Simulation summary

r2SCAN run on intermetallic Ti8Re (I4/mmm) finished: electronic density of states near the Fermi level (within about 0.2 eV) = 1.777 states/eV per atom
r²SCAN+rVV10 run on barium disulfide (BaS2) (C2/c), electron self-trapping finished: polaron binding energy = 0.87 eV, level depth from the CBM (E_CBM − E) = 1.86 eV, strain energy of the distorted lattice = 0.99 eV